Mg3Sb (space group Pm-3m) by DFT-r2SCAN -> reflectance at 450 nm 62 %, reflectance at 550 nm 48 %, reflectance at 633 nm 71 %, reflectance at 650 nm 73 %
Sr2Ru2BP2 (space group C2/m) by DFT-r2SCAN -> reflectance at 450 nm 39 %, reflectance at 550 nm 35 %, reflectance at 633 nm 36 %, reflectance at 650 nm 35 %
W$_{2}$C (space group Pnnm) by DFT-r2SCAN -> reflectance at 450 nm 51 %, reflectance at 550 nm 54 %, reflectance at 633 nm 60 %, reflectance at 650 nm 60 %
Hf$_{2}$Zr$_{3}$NbN$_{6}$ (space group C2/m) by DFT-r2SCAN -> reflectance at 450 nm 74 %, reflectance at 550 nm 83 %, reflectance at 633 nm 86 %, reflectance at 650 nm 86 %
Ca$_{2}$La$_{6}$CoRu (space group Fm$\bar{3}$m) by DFT-r2SCAN -> reflectance at 450 nm 53 %, reflectance at 550 nm 52 %, reflectance at 633 nm 50 %, reflectance at 650 nm 51 %
ScVSn (space group P4/nmm) by DFT-r2SCAN -> reflectance at 450 nm 47 %, reflectance at 550 nm 42 %, reflectance at 633 nm 53 %, reflectance at 650 nm 54 %
Cu2Ag (space group I4/mmm) by DFT-r2SCAN -> reflectance at 450 nm 64 %, reflectance at 550 nm 73 %, reflectance at 633 nm 81 %, reflectance at 650 nm 83 %
YbAgGa$_{2}$ (space group Pnma) by DFT-r2SCAN -> reflectance at 450 nm 60 %, reflectance at 550 nm 54 %, reflectance at 633 nm 56 %, reflectance at 650 nm 55 %